| compound | symmetry | theory | result |
|---|---|---|---|
| tetragonal La$_4$YCu$_5$ | P4/mmm | r²SCAN | states at the Fermi level 0.70 per eV per atom |
| triclinic Hg$_2$P$_2$O$_7$·2H$_2$O | P$\bar{1}$ | r²SCAN | mean Bader basin volume (Hg) 18.5 Å³; mean Bader basin volume (H) 1.8 Å³; mean Bader basin volume (P) 2.9 Å³; mean Bader basin volume (O) 15.3 Å³ |